First-principles data

DFT-r2SCAN run on RuSiZr (space group No. 62) finished: longest Ru–neighbour distance in the first coordination sphere = 2.508 Å